DFT results

Within CHGNet 0.3.0 (machine-learned potential), RuLiSi₂O₆ [R3] is found to have a unit cell volume (hexagonal axes) of 260.5 Å³ and a number of formula units Z of 3. Within BEEF-vdW, V5Ni [P2/m] is found to have a volume of the unit cell of 77.98 Å³ and a number of formula units Z of 1. Ta3NbW4 [P4/mmm] was studied in PET-OMAD-S (machine-learned potential), where its volume of the conventional unit cell equals 132.2 Å³, its number of formula units Z equals 1 and its volume per atom equals 16.52 Å³. Within r²SCAN, Mn6FeGaN2 [Fm-3m] is found to have a unit cell volume (Z = 4) of 484.4 Å³.